- ScAgSe2 (P-421m): HSE06 volume of the unit cell (8 atoms) 175.7 Å³
- Cd3HgZn6S10 (Pm): SevenNet-l3i5 (machine-learned potential) volume of the unit cell 451.9 Å³, number of formula units Z 1
- Nd3SbO7 (Cmcm): r2SCAN volume of the unit cell (44 atoms) 632.7 Å³
- ScInAlN3 (P3m1): r2SCAN volume of the unit cell (Z = 4) 258.1 Å³
- Pb2SiSe4 (P21/c): MACE-MPA-0 (machine-learned potential) volume of the unit cell (Z = 4) 864.9 Å³
- LaMgCu4Al2 (R-3m): r2SCAN volume of the unit cell (hexagonal axes) 413.5 Å³, number of atoms in the cell 24
- HfO2 (P42/nmc): SevenNet-l3i5+D3(BJ) (machine-learned potential) volume of the unit cell 66.15 Å³, number of atoms in the cell 6
- Co3Rh3Pt2 (Pmm2): MACE-MPA-0 (machine-learned potential) volume of the unit cell 108.8 Å³, number of atoms in the cell 8, volume per atom 13.60 Å³